DFT results

Calculations on NiMg3O4 (space group Pm-3m, No. 221) (bands: r2scan, kelvin: 600) with r2SCAN+DMFT on the frontier bands at 600 K, paramagnetic yield a paramagnetic gap from DMFT on the frontier bands of 5.6 eV, a long-lived local moment along one axis from paramagnetic DMFT on the frontier bands of 2 μ_B and a z component of the instantaneous local moment in frontier-band DMFT of 1.99 μ_B. Calculations on InCu2Tm (space group Fm-3m, No. 225) with DFT (r2SCAN) yield an E_f of -0.38 eV/atom.